DFT results

Within r2SCAN, CaV2Ir2 (I4/mmm) is found to have a mean Bader basin volume (Ca) of 13.2 Å³, a mean Bader basin volume (V) of 11.3 Å³ and a mean Bader basin volume (Ir) of 27.7 Å³.
Within HSE06, LiAg2NpSe4 (P2/m) is found to have a computed band gap of 0.00 eV.
Within r2SCAN+rVV10, Pnma FeB(110) on I-4 ZnAl2Te4(100) (remark: this method failed a lab check: work of separation) is found to have a work of separation of 1.14 J/m².
Y3Pd2Ga4 (C2/m) was studied in r2SCAN, where its elastic constant (C11) equals 154 GPa, its elastic constant (C12) equals 77.1 GPa, its elastic constant (C13) equals 48.4 GPa, its elastic constant (C22) equals 168 GPa, its elastic constant (C23) equals 63.9 GPa and its elastic constant (C33) equals 145 GPa.
Within r2SCAN+rVV10, amorphous Zn67Al33 oxide (remark: a learned potential made the glass) is found to have a density of 4.51 g/cm³.
SrCaSeS (R3m) was studied in r2SCAN+rVV10 and r2SCAN, where its electron Frohlich coupling equals 1.57, its electron polaron binding equals 55 meV, its electron polaron mass equals 0.56 m_e, its hole Frohlich coupling equals 1.94, its hole polaron binding equals 68 meV and its hole polaron mass equals 1.1 m_e.
CaCu6As2 (P4/mmm) was studied in r2SCAN, where its resistivity times mean free path along worst axis equals 15.2 ×10⁻¹⁶ Ω m².
LaBTeO5 (Pbca) was studied in r2SCAN, where its energy above hull equals 0.0 meV/atom, its cohesive energy equals 5.85 eV/atom, its density equals 5.41 g/cm³ and its formation energy with spin-orbit coupling equals -2.514 eV/atom.
Nb2VO5 (P-1) was studied in r2SCAN+U, where its density equals 5.48 g/cm³ and its energy above competing phases equals 81 meV/atom.
Within HSE06 with spin–orbit coupling, conduction electrons in copper thiophosphate (I-42m) is found to have a highest power factor over relaxation time (300 K) of 6.8 ×10¹⁰ W/(m K² s), a highest power factor over relaxation time (600 K) of 24 ×10¹⁰ W/(m K² s) and a highest power factor over relaxation time (900 K) of 47 ×10¹⁰ W/(m K² s).
La5Cu2Zn5 (C2/m) was studied in r2SCAN, where its electrons per atom (filled shells, La 5d) equals 2.6, its band centre from the Fermi level (filled shells, La 5d) equals -1.68 eV, its electrons per atom (filled shells, La 4f) equals 0.2, its band centre from the Fermi level (filled shells, La 4f) equals -1.16 eV, its electrons per atom (filled shells, Cu 3d) equals 9.7 and its band centre from the Fermi level (filled shells, Cu 3d) equals -3.26 eV.
Within HISS, In3Al4P7 (R3m) (+3.6% [1-100] uniaxial strain, lateral dimensions fixed) is found to have a computed band gap of 2.21 eV.
Ce3Ru2Au2Si4 (Immm) was studied in r2SCAN, where its magnetic moment equals 0.00 μB/atom.
NaHgSbS4 (I-4) was studied in HSE06, where its volume equals 30.0 Å³/atom.
sodium tetrabromoaluminate (Pnma) was studied in r2SCAN+rVV10 shifted to the HSE06 gap, where its refractive index at 589 nm (along a) equals 1.76, its refractive index at 589 nm (along b) equals 1.75 and its refractive index at 589 nm (along c) equals 1.75.
Within PBEsol, AuCNS (Pnnm) is found to have a computed band gap of 1.07 eV.
Within r2SCAN, Ta2MoN5 (P-1) is found to have a volume of 12.3 Å³/atom.
Within r2SCAN, a neutral Rh vacancy in RhCo5Pt2 (I4/mmm) (32-atom cell, from the pure elements) is found to have a formation energy of 1.65 eV.
Li2MgHg4Cd (R-3m) was studied in r2SCAN, where its field gradient's asymmetry (Cd) equals 0.00.
A neutral vacant Sb site in ordered InSb0.5As0.5 (P-4m2) (antimony-rich environment) was studied in r2SCAN+rVV10, where its unrelaxed formation energy equals 3.14 eV.
Within PBEsol, Hf2ZrGeO8 (P-42m) is found to have a volume of 10.5 Å³/atom.
Within r2SCAN, Sc4AgGa2Al (R-3m) is found to have a states at the Fermi level of 0.70 per eV per atom.
Within r2SCAN+U, Y3WO7 (C2221) is found to have an electron density of states mass of 0.73 m_e, an effective density of conduction states at 300 K of 1.6e+19 per cm³, a distance to the next conduction band of its spin of 0.37 eV, a distance to the conduction bottom of the other spin of 0.44 eV, a hole mass of 3.7 m_e and a hole density of states mass of 3.4 m_e.
Mg4Pt3H5 (I4mm) was studied in r2SCAN, where its volume equals 11.2 Å³/atom.